Calculated properties

Y3Ni2 [No. 65]
functional: r2SCAN
plasma frequency: 3.32 eV
square root of the mean-square Fermi velocity: 3.44 ×10⁵ m/s
ρ0 × λ: 17.1 ×10⁻¹⁶ Ω m²
minimum unscreened plasma frequency: 2.62 eV
largest principal plasma frequency: 3.93 eV
ρλ product along the best axis: 12.8 ×10⁻¹⁶ Ω m²

BaCd2F7 [I4/mmm]
functional: r2SCAN
plasma frequency: 1.02 eV
square root of the mean-square Fermi velocity: 0.78 ×10⁵ m/s
ρ0 × λ: 39.4 ×10⁻¹⁶ Ω m²
minimum unscreened plasma frequency: 0.94 eV
largest principal plasma frequency: 1.06 eV
ρλ product along the best axis: 36.1 ×10⁻¹⁶ Ω m²

V2W3Mo2 [No. 12]
functional: r2SCAN
plasma frequency: 6.45 eV
square root of the mean-square Fermi velocity: 7.21 ×10⁵ m/s
ρ0 × λ: 9.09 ×10⁻¹⁶ Ω m²
minimum unscreened plasma frequency: 6.15 eV
largest principal plasma frequency: 6.69 eV
ρλ product along the best axis: 8.63 ×10⁻¹⁶ Ω m²

Ti5Au2Si2 [No. 64]
functional: r2SCAN
plasma frequency: 1.84 eV
square root of the mean-square Fermi velocity: 1.73 ×10⁵ m/s
ρ0 × λ: 27.5 ×10⁻¹⁶ Ω m²
minimum unscreened plasma frequency: 1.24 eV
largest principal plasma frequency: 2.22 eV
ρλ product along the best axis: 20.7 ×10⁻¹⁶ Ω m²